First-principles data

Compound & Space group & Functional & Result \\
\hline
CaGa2Cl8 & C2/m & r2SCAN+rVV10 & K/G 2.98; longitudinal wave speed c_L 2.48 km/s; transverse sound velocity 1.19 km/s; v_m 1.34 km/s; θ_Debye 132 K; theoretical minimum κ_L 0.30 W/m·K \\
C3H9Cl2CuNO2 & P2_1/c & r2SCAN+rVV10 & opposite-spin valence band edge below the VBM 0.19 eV; E_CBM(opposite spin) − E_CBM 3.16 eV \\
In2Al2As3N & Amm2 & r²SCAN & mass per unit volume 4.982 g/cm3; mean nearest-neighbor separation 2.267 angstrom; lattice constant a 4.012 angstrom; length of lattice vector b 7.856 angstrom; unit-cell edge length c 11.05 angstrom; avg. NN distance at the N site (4 neighbors) 2.166 angstrom \\
C7H2NBr3 & P21/m & r2SCAN+rVV10 & nearest-neighbour C–H distance 1.08 angstrom; nearest-neighbour C–N distance 1.16 angstrom; d_NN(C–C) 1.38 angstrom; nearest-neighbour C–Br distance 1.88 angstrom \\